cubic Ru4Sr3Ge4 (space group I-43m) / r2SCAN meta-GGA / Re(ε) at 633 nm 3.0 / imaginary dielectric function ε_2(633 nm) 12
melt-quenched amorphous Ge25Se48Te27 / r²SCAN+rVV10 (remark: a learned potential made the glass; this method failed its lab check; its conductivities tend to be low) / thermal conductivity (Allen-Feldman, 100 K) 0.110 W/m-K / thermal conductivity (Allen-Feldman, 150 K) 0.116 W/m-K / thermal conductivity (Allen-Feldman, 200 K) 0.119 W/m-K / thermal conductivity (Allen-Feldman, 250 K) 0.120 W/m-K / thermal conductivity (Allen-Feldman, 400 K) 0.121 W/m-K / thermal conductivity (Allen-Feldman, 500 K) 0.122 W/m-K